Simulation summary

According to r2SCAN+rVV10, Sb35Se65 glass (remark: this method failed its lab check; its conductivities tend to be low) has a Allen-Feldman thermal conductivity (100 K) of 0.151 W/(m K), a Allen-Feldman thermal conductivity (150 K) of 0.161 W/(m K), a Allen-Feldman thermal conductivity (200 K) of 0.165 W/(m K), a Allen-Feldman thermal conductivity (250 K) of 0.167 W/(m K), a Allen-Feldman thermal conductivity (400 K) of 0.169 W/(m K) and a Allen-Feldman thermal conductivity (500 K) of 0.169 W/(m K).
According to HSE06+D3, InAsSe3 in R3m has an energy of formation of -0.36 eV/atom.
According to DFT-r2SCAN, MgFeIr in Imma has a density of 9.80 g/cm³, an energy above competing phases of 49 meV/atom, a cohesive energy of 4.74 eV/atom and a states at Fermi level of 0.55 per eV per atom.
According to DFT-HSE06, Zr2MoO6 in P-1 has a calculated least direct gap of 1.79 eV.
At the DFT-r2SCAN level, FeB-type LaCu shows a unscreened plasma energy of free electrons of 2.69 eV, a least unscreened plasma energy over polarisations of 2.43 eV, a lowest plasmon of 10.94 eV, a plasmonic quality −ε1/ε2 at 633 nm of 0.59, a sunlight absorbed by an opaque piece of 37 % and a daylight through a 10 nm film of 29 %.
According to PET-OMat-S (machine-learned potential), CrMn2Pt in Fm-3m has a bulk modulus of 143 GPa.
According to DFT-r2SCAN, MgTiIn in Pmmn has a net moment of 0.00 μB/atom.
According to DFT-r2SCAN, La2ZnIn3 in Cm has a shear modulus of 38.1 GPa, a Young's modulus of 94.0 GPa, a Poisson ratio of 0.23, a density of 7.08 g/cm³, a hydrostatic bulk modulus of 58.1 GPa and a universal anisotropy index of 0.33.
At the DFT-r2SCAN level, AlTi4Mo5 in P4/mmm (remark: doubtful) shows a density of states within about 0.2 eV of the Fermi level of 1.179 states/eV per atom.
At the r2SCAN+rVV10 level, NaBaIF2 in P4mm shows a volume of 27.0 Å³/atom.
At the r2SCAN+rVV10 level, PdSiSe3 in C2/m (temp. 300 K) shows a frequency below which heat is carried (50%) of 57 cm-1 and a frequency below which heat is carried (90%) of 126 cm-1.
According to r2SCAN+rVV10, P-3m1 praseodymium(III) oxide (01-11)/I-42d silver aluminum telluride (110) has a work of separation of 1.00 J/m², a shortest distance across of 1.74 Å and an interface dipole of -1.56 eV.
At the DFT-r2SCAN level, Fe7Au2Al in Pmma shows an energy of formation of -0.05 eV/atom.
According to DFT-r2SCAN, LaCu2O4 in Cmmm has an energy of formation of -1.81 eV/atom.
According to DFT-r2SCAN, Au2HfAl in P63/mmc has a plasma frequency of 3.76 eV, a rms Fermi velocity of 4.77 ×10⁵ m/s, a resistivity times mean free path of 17.4 ×10⁻¹⁶ Ω m², a lowest plasma frequency of 3.43 eV, a highest plasma frequency of 3.92 eV and a resistivity times mean free path along best axis of 16.9 ×10⁻¹⁶ Ω m².
At the r2SCAN+rVV10 level, Ge44Sb19Se37 glass (remark: a learned potential made the glass) shows a density of 5.19 g/cm³.
According to DFT-HSE06, In3Ga2P4Sb in Cm (+0.75% [100]/[010] shear strain) has a lowest optical phonon at the zone centre (negative if imaginary) of 60.73 cm⁻¹.
At the DFT-r2SCAN level, Mg5Se2Te3 in I-4m2 (-0.8% uniaxial strain along [001]) shows an energy relative to the unstrained cell of 0.128 meV/atom and a uniaxial stress, positive in tension of -0.166 GPa.
At the HISS level, ZrNbMo2Ge2 in Pmn21 shows a density of states within about 0.4 eV of the Fermi level of 0.428 states/eV per atom.
According to DFT-r2SCAN, Sr4Ag3Sn in Pmm2 has an elastic constant (C44) of 16.9 GPa, an elastic constant (C55) of 12.5 GPa and an elastic constant (C66) of 22.7 GPa.
At the DFT-r2SCAN level, Sc4InGeN2 in P-6m2 shows a reflectance (450 nm) of 44 %, a reflectance (550 nm) of 51 %, a reflectance (633 nm) of 54 % and a reflectance (650 nm) of 54 %.
At the r2SCAN+rVV10 level, Rb2K3NaI6 in C2/m shows a volume of 43.2 Å³/atom.
According to DFT-HSE06, NbMo2 in Cmme has a calculated band gap of 0.00 eV.
According to PET-OMat-S (machine-learned potential), W3Ni4 in I4/mmm has an energy of formation of 0.04 eV/atom.
At the PBE0 level, a F–N defect pair (F_O–N_O) in Si2N2O (disilicon dinitride oxide) in Cmc21 shows a binding energy (positive if they attract) (F_O(+1) + N_O(0) → F_O–N_O(+1)) of 0.02 eV and a binding energy (positive if they attract) (F_O(+1) + N_O(-1) → F_O–N_O(0)) of 0.69 eV.
According to strained cells' stresses (r2SCAN), BiMgO3 in R3 has a longitudinal modulus, as AMSET was given it of 201 GPa.
At the HSE06 + SOC level, conduction electrons in Cs2S2 (dicesium disulfide) in Immm shows a Seebeck coefficient at 600 K (doping 1e+18 per cm³) of -587 μV/K, a Seebeck coefficient at 600 K (doping 1e+19 per cm³) of -389 μV/K, a Seebeck coefficient at 600 K (doping 1e+20 per cm³) of -201 μV/K and a Seebeck coefficient at 600 K (doping 1e+21 per cm³) of -63 μV/K.
At the DFT-r2SCAN level, SrTiPd2Bi2 in R3m shows an energy of formation of -0.62 eV/atom.
According to r2SCAN+U, Rb3CaMn2F9 in P-3m1 has an energy above hull of 1 meV/atom and a density of 3.99 g/cm³.
According to HSE06 + SOC, Al6Ge5 in R-3c has a undoped Seebeck coefficient with scattering by density of states (600 K) of 318 μV/K and a undoped Seebeck coefficient with scattering by density of states (900 K) of 194 μV/K.
At the DFT-r2SCAN level, YMgAg6 in C2/m shows a nearest neighbours (Ag–Ag) of 2.88 Å, a nearest neighbours (Mg–Ag) of 2.88 Å and a nearest neighbours (Y–Ag) of 3.00 Å.
According to PET-OMAD-S (machine-learned potential), NaYW2O8 in I-4 (on the lattice of NaBiW2O8) has a lowest optical phonon at the zone centre (negative if imaginary) of 74.20 cm⁻¹.